First-principles data

1. Ti₂V₄Al₃N₃ (C2/c): r2SCAN E_coh 5.47 eV per atom, D(EF) 0.42 per eV per atom, bare Sommerfeld coefficient 11.9 mJ/(mol K²), density ρ 4.85 g cm⁻³
2. CrCo₂Pt₉ (P4/mmm): r2SCAN E_coh 5.54 eV per atom, D(EF) 1.08 per eV per atom, bare Sommerfeld coefficient 30.5 mJ/(mol K²), density ρ 18.26 g cm⁻³, formation energy with SOC -0.182 eV per atom
3. V₅Al₈ (Cm): r2SCAN E_coh 4.26 eV per atom, D(EF) 0.42 per eV per atom, bare Sommerfeld coefficient 12.7 mJ/(mol K²), density ρ 4.04 g cm⁻³ [lab value: V5Al8 (I-43m): density 4.004 g/cm³ (X-ray)]
4. Cs2YbInI6 (Fm-3m): r²SCAN+rVV10 E_coh 2.92 eV per atom, D(EF) 0.66 per eV per atom, bare Sommerfeld coefficient 15.5 mJ/(mol K²), density ρ 4.74 g cm⁻³, formation energy with SOC -1.389 eV per atom
5. In₄Bi (Cmce): r²SCAN+rVV10 E_coh 2.61 eV per atom, D(EF) 0.44 per eV per atom, bare Sommerfeld coefficient 5.25 mJ/(mol K²), density ρ 7.69 g cm⁻³, formation energy with SOC 0.028 eV per atom
6. YbFeB₄ (Pbam): r2SCAN E_coh 5.78 eV per atom, D(EF) 0.33 per eV per atom, bare Sommerfeld coefficient 4.68 mJ/(mol K²), density ρ 8.21 g cm⁻³, formation energy with SOC -0.559 eV per atom
7. In4Ga (P4/nbm): r2SCAN E_coh 2.48 eV per atom, D(EF) 0.49 per eV per atom, bare Sommerfeld coefficient 5.80 mJ/(mol K²), density ρ 6.93 g cm⁻³
8. MnCo₃Pt₁₂ (P4/mmm): r2SCAN E_coh 5.57 eV per atom, D(EF) 0.82 per eV per atom, bare Sommerfeld coefficient 31.0 mJ/(mol K²), density ρ 18.27 g cm⁻³, formation energy with SOC -0.209 eV per atom
9. VCuZn₃ (C2/m): r2SCAN E_coh 2.61 eV per atom, D(EF) 0.38 per eV per atom, bare Sommerfeld coefficient 4.45 mJ/(mol K²), density ρ 7.67 g cm⁻³
10. HfTiZnIn (P4mm): r2SCAN E_coh 3.96 eV per atom, D(EF) 0.49 per eV per atom, bare Sommerfeld coefficient 4.68 mJ/(mol K²), density ρ 9.13 g cm⁻³, formation energy with SOC -0.233 eV per atom
11. In₂Al (C2/c): r2SCAN E_coh 2.71 eV per atom, D(EF) 0.41 per eV per atom, bare Sommerfeld coefficient 2.88 mJ/(mol K²), density ρ 6.08 g cm⁻³
12. Li₃PaNp₂Te₆ (C2/m): r²SCAN+rVV10 E_coh 4.24 eV per atom, D(EF) 0.46 per eV per atom, bare Sommerfeld coefficient 13.0 mJ/(mol K²), density ρ 7.00 g cm⁻³, formation energy with SOC -1.129 eV per atom
13. V₂W₃Al (C2/m): r2SCAN E_coh 6.22 eV per atom, D(EF) 0.69 per eV per atom, bare Sommerfeld coefficient 9.78 mJ/(mol K²), density ρ 12.65 g cm⁻³, formation energy with SOC -0.070 eV per atom
14. MgIrGa (P6̄m2): r2SCAN E_coh 4.38 eV per atom, D(EF) 0.29 per eV per atom, bare Sommerfeld coefficient 2.04 mJ/(mol K²), density ρ 9.99 g cm⁻³, formation energy with SOC -0.469 eV per atom
15. Pu₂HCl₃ (C2/m): r2SCAN E_coh 3.96 eV per atom, D(EF) 0.61 per eV per atom, bare Sommerfeld coefficient 8.58 mJ/(mol K²), density ρ 6.75 g cm⁻³, formation energy with SOC -1.768 eV per atom
16. In₅GaSn (Imma): r2SCAN E_coh 2.50 eV per atom, D(EF) 0.47 per eV per atom, bare Sommerfeld coefficient 7.77 mJ/(mol K²), density ρ 6.97 g cm⁻³, formation energy with SOC 0.080 eV per atom
17. AgIn₅ (P4/mmm): r2SCAN E_coh 2.47 eV per atom, D(EF) 0.46 per eV per atom, bare Sommerfeld coefficient 6.42 mJ/(mol K²), density ρ 7.77 g cm⁻³
18. BaIrGe (P2₁3): r2SCAN E_coh 5.01 eV per atom, D(EF) 0.70 per eV per atom, bare Sommerfeld coefficient 4.98 mJ/(mol K²), density ρ 8.65 g cm⁻³, formation energy with SOC -0.641 eV per atom
19. BaRh₂Sn (P6₃/mmc): r2SCAN E_coh 4.53 eV per atom, D(EF) 0.64 per eV per atom, bare Sommerfeld coefficient 6.08 mJ/(mol K²), density ρ 7.57 g cm⁻³, formation energy with SOC -0.489 eV per atom
20. Mg₂In₃Sn (Fmmm): r2SCAN E_coh 2.40 eV per atom, D(EF) 0.34 per eV per atom, bare Sommerfeld coefficient 4.86 mJ/(mol K²), density ρ 5.82 g cm⁻³, formation energy with SOC -0.087 eV per atom
21. Np₂Be₄AlSi₃ (P4̄m2): r2SCAN E_coh 4.50 eV per atom, D(EF) 0.29 per eV per atom, bare Sommerfeld coefficient 6.9 mJ/(mol K²), density ρ 7.02 g cm⁻³, formation energy with SOC -0.336 eV per atom
22. La₂Ni₃As₄ (P4̄m2): r2SCAN E_coh 4.66 eV per atom, D(EF) 0.42 per eV per atom, bare Sommerfeld coefficient 8.91 mJ/(mol K²), density ρ 7.45 g cm⁻³
23. fcc indium (In): r2SCAN E_coh 2.40 eV per atom, D(EF) 0.44 per eV per atom, bare Sommerfeld coefficient 1.03 mJ/(mol K²), density ρ 7.27 g cm⁻³ [lab value: In (A6, I4/mmm): density 7.31 g/cm³ (298 K); In (I4/mmm): Sommerfeld coefficient 1.59 mJ/(mol K²) (normal state, low-temperature calorimetry); In (tetragonal, I4/mmm): cohesive energy 2.52 eV per atom]
24. MgIn₂Sn (P4mm): r2SCAN E_coh 2.46 eV per atom, D(EF) 0.42 per eV per atom, bare Sommerfeld coefficient 4.00 mJ/(mol K²), density ρ 6.18 g cm⁻³, formation energy with SOC -0.017 eV per atom